Task: estimate the r2SCAN result for Al₄Mo₂Gd [I4/mmm].
Answer: net magnetization 0.68 T and spin polarisation P(EF) 20 %

Q: What does r2SCAN give for CoMoP [P-62m]?
A: The net magnetization is 0.064 T and the spin polarisation P(EF) is -21 %.

Task: estimate the r2SCAN result for Hf₂LaBa₃O₉ [P-3m1].
Answer: net magnetization 0.048 T and spin polarisation P(EF) -97 %

Q: What does r2SCAN+rVV10 give for Cr₂Tl₂TeSe₆ [C2/m]?
A: The net magnetization is 0.24 T.

Task: estimate the r2SCAN result for WTeS [F-43m].
Answer: net magnetization 0.058 T and spin polarisation P(EF) 25 %

Q: What does r2SCAN+rVV10 give for PuNa₃Br₆ [R3]?
A: The net magnetization is 0.19 T.

Task: estimate the r2SCAN result for IrNiCrV [Pmmm].
Answer: net magnetization 0.32 T and spin polarisation P(EF) -35 %

Q: What does r2SCAN give for EuNpO₄(OH)·H₂O [P-1]?
A: The net magnetization is 0.55 T and the spin polarisation P(EF) is 99 %.

Q: What does r2SCAN give for Ag3Mn3VS8 [R-3m]?
A: The net magnetization is 0.55 T and the spin polarisation P(EF) is 100 %.

Task: estimate the r2SCAN+rVV10 result for Ni₃Sr₂ [P-3m1].
Answer: net magnetization 0.056 T and spin polarisation P(EF) -34 %

Task: estimate the r2SCAN+U result for NaNi3(CO3)4 [R32].
Answer: net magnetization 0.30 T and spin polarisation P(EF) 100 %

Task: estimate the r2SCAN result for GaSr₂Ba [Cmcm].
Answer: net magnetization 0.065 T and spin polarisation P(EF) 29 %